Computed values

| crystal | symmetry | method | calculated band gap [eV] |
|---|---|---|---|
| TlSb$_{4}$F$_{13}$ | I$\bar{4}$, no. 82 | hybrid DFT (HSE06) | 6.03 |